Calculated properties

| Crystal | Space group | Method | Conduction-band effective mass [m_0] |
|---|---|---|---|
| Li2ThP2 | P-3m1 | DFT (r2SCAN) | 0.77 |